Simulation summary

crystal; space group; theory; intraband plasma frequency [eV]; rms Fermi velocity ⟨v_F²⟩^(1/2) [×10⁵ m/s]; bulk resistivity × electron mean free path [×10⁻¹⁶ Ω m²]; smallest principal plasma frequency [eV]; largest principal plasma frequency [eV]; resistivity scaling figure of merit ρλ for the best axis [×10⁻¹⁶ Ω m²]
Rb5AuO; #15; r2SCAN; 1.34; 2.96; 85.5; 1.15; 1.47; 73.7
YRhAl; #62; r2SCAN; 3.62; 4.03; 16.3; 2.05; 4.65; 10.3
Ta4Pd3Se12; C2/m; r²SCAN+rVV10; 1.88; 2.93; 43.5; 0.50; 2.79; 21.5
Mn2Pt4Cu3; #12; r2SCAN; 3.28; 4.09; 20.6; 2.86; 3.91; 15.4
YCoC; #123; r2SCAN; 2.28; 2.92; 30.2; 1.73; 2.52; 24.7
Ir5Ga3; #65; r2SCAN; 4.18; 4.05; 12.6; 3.39; 4.68; 9.51
Sr2MgAu4Zn3; #115; r2SCAN; 5.12; 7.22; 14.6; 4.38; 5.45; 12.6
Y6PtBi2; #189; r²SCAN+rVV10; 2.18; 3.01; 33.8; 1.36; 3.25; 16.4
CuZnTe2; #122; r²SCAN+rVV10; 3.99; 5.00; 17.0; 3.83; 4.31; 15.7
AgGaAl; #107; r2SCAN; 9.35; 12.7; 7.53; 8.41; 9.78; 6.88
YCu2Zn; #62; r2SCAN; 4.21; 5.01; 14.8; 2.56; 5.11; 10.2
Ca8Mg2Zn; #12; r2SCAN; 3.02; 3.32; 19.9; 2.94; 3.18; 18.6